First-principles data

GaAl<sub>2</sub>AsSb<sub>2</sub> (P3m1) was studied in LDA, where its unit cell volume (6 atoms) equals 156.7 Å³.

Within PET-MAD-S 1.6 (machine-learned potential), GeSb<sub>2</sub>Se<sub>2</sub>Te<sub>2</sub> (Imm2) is found to have a unit cell volume of 422.7 Å³ and a number of atoms in the cell of 14.